{"compound": "KNaVO3", "space_group": "C2/c", "method": "r²SCAN+U", "E_above_hull [meV atom⁻¹]": 20, "density [g/cm³]": 3.23}
{"compound": "C20H12F6O4", "space_group": "P-1", "method": "r²SCAN+rVV10", "E_above_hull [meV atom⁻¹]": 333, "cohesive energy Ec [eV per atom]": 5.18, "density [g/cm³]": 1.74}